DFT results

ZrSiO4 (space group I41/amd) | PBE | unit-cell volume: 268.9 Å³ | number of formula units Z: 4
Cu4Ag (space group #12) | BEEF-vdW | unit-cell volume: 136.4 Å³ | number of formula units Z: 2
LiCaCd (space group Imma) | PBEsol | unit-cell volume: 290.3 Å³ | number of atoms in the cell: 12
WAl3N2 (space group #44) | PBE | unit-cell volume: 139.2 Å³ | number of formula units Z: 2